Q: What does DFT (r2SCAN) give for La4FeCuCo2Ge8 in Cm, #8?
A: The shortest distance from Ge to its first shell of neighbours is 2.287 Å and the longest distance from Ge to its first shell of neighbours is 2.604 Å.